Computed values

- Ag3NOF10 (P1), (1-10) surface: r²SCAN+rVV10 (remark: may be polar) specific surface energy 0.25 J/m2
- Zr2MnCu (P4/mmm, #123), (110) slab, 9.0 Å slab: BLYP (remark: doubtful: it includes the strain energy of another functional's geometry) specific surface energy 1.23 J/m2
- monoclinic Y2MoO6, (42-1) slab: r2SCAN specific surface energy 0.86 J/m2
- Sr2ScSbO6 (P21/c, #14), (010) slab, 11.4 Å slab: HSE06 specific surface energy 1.39 J/m2